Simulation summary

| crystal | space group | theory | remark | result |
|---|---|---|---|---|
| iridium monosilicide | P2_1/c | BEEF-vdW | - | conventional cell volume 112.5 Å³; number of atoms in the cell 8 |
| RbNaH2Cl4 | I422 | rSCAN | - | conventional cell volume (16 atoms) 365.3 Å³ |
| SrNi2P4 | Fddd | DFT-PBE | - | unit cell volume 954.2 Å³; number of atoms in the cell 56 |
| calcite-type zinc(II) carbonate | - | MACE-MPA-0 (machine-learned potential) | - | unit cell volume (hexagonal axes) 296.2 Å³; number of atoms in the cell 30; volume per atom 9.872 Å³ |
| Mn2Fe5Co | R3m | PET-OMat-S (machine-learned potential) | - | cell volume V (hexagonal axes, Z = 3) 249.7 Å³; volume per atom 10.41 Å³ |
| LiAg5Ge2 | Pm | PET-MAD-S 1.6 (machine-learned potential) | - | volume of the conventional unit cell 134.9 Å³; number of atoms in the cell 8; volume per atom 16.86 Å³ |
| CsTcH8 | R3m | DFT-r2SCAN | - | conventional cell volume (hexagonal axes, Z = 9) 1231 Å³; volume per atom 13.68 Å³ |
| W2Ru5 | R-3m | PET-OMAD-S (machine-learned potential) | - | cell volume V (hexagonal axes) 296.1 Å³; number of atoms in the cell 21 |
| SnInO4 | I-4m2 | DFT-PBEsol | - | unit-cell volume (12 atoms) 173.5 Å³; volume per atom 14.46 Å³ |
| Na2SrSnTe4 | I-42m | DFT-PBEsol | - | unit cell volume (Z = 2) 495.9 Å³ |
| In3PAsN | Imm2 | PET-MAD-S 1.6 (machine-learned potential) | - | cell volume V 271.6 Å³; number of atoms in the cell 12 |
| Rh2Ag | P-3m1 | BLYP | - | conventional cell volume (Z = 1) 48.37 Å³ |
| MgCdHF3 | Cmcm | DFT-PBEsol | - | unit-cell volume 299.0 Å³; number of atoms in the cell 24 |
| Co2PtNi3 | P3m1 | DFT-PBEsol | - | cell volume V (Z = 1) 68.74 Å³; volume per atom 11.46 Å³ |
| CuNiH3 | Pm-3m | PET-OMat-S (machine-learned potential) | - | cell volume (5 atoms) 33.01 Å³ |
| KFe2Al3Si2O10(OH)2 | P1 | r2SCAN+U | - | volume of the conventional unit cell 250.6 Å³; number of atoms in the cell 22 |
| Zr5WN6 | C2/m | DFT-PBEsol | - | unit cell volume 274.9 Å³; number of formula units Z 2 |
| Ag2FeSnSe4 | Pmn2_1 | DFT-PBEsol | not the ground state | volume of the conventional unit cell 405.2 Å³; number of atoms in the cell 16 |
| Co4CuAgAl2 | Cmmm | DFT-HSE06 | - | unit cell volume (Z = 2) 214.8 Å³ |
| Mo3Ni2 | C2/m | HISS | - | conventional cell volume 131.5 Å³; number of formula units Z 2; volume per atom 13.15 Å³ |
| NbVB6 | Cm | DFT-HSE06 | - | cell volume (16 atoms) 132.8 Å³ |
| CaCu2In | P4/mmm | DFT-PBEsol | - | unit-cell volume (Z = 1) 74.08 Å³ |
| Ir5InAl4 | P4/mmm | DFT-r2SCAN | - | volume of the unit cell 141.1 Å³; number of formula units Z 1 |
| WMoSe4 | P-6m2 | PBE+U+D3(BJ) | - | cell volume V 118.6 Å³; number of formula units Z 1; volume per atom 19.77 Å³ |
| Ga3PAs2 | Imm2 | PBEsol+D3(BJ) | - | unit cell volume (Z = 2) 259.5 Å³ |
| V2MoZn | Immm | DFT-HSE06 | - | unit-cell volume (8 atoms) 110.3 Å³ |
| K4HfO4 | C2/c | DFT-r2SCAN | - | unit cell volume (Z = 4) 705.2 Å³ |
| MgTaCu2 | Fm-3m | DFT-PBEsol | - | unit cell volume 231.5 Å³; number of formula units Z 4 |
| PtRh2Ga | Cmmm | DFT-PBEsol | - | unit-cell volume 111.7 Å³; number of formula units Z 2 |
| CoAl3 | P4/mmm | DFT-PBEsol | - | volume of the unit cell 55.75 Å³; number of formula units Z 1 |
| KInS2 | I-4m2 | DFT-PBEsol | - | volume of the unit cell 203.9 Å³; number of atoms in the cell 8 |
| Li3Zn | Fm-3m | DFT-PBEsol | - | volume of the conventional unit cell 253.7 Å³; number of atoms in the cell 16; volume per atom 15.86 Å³ |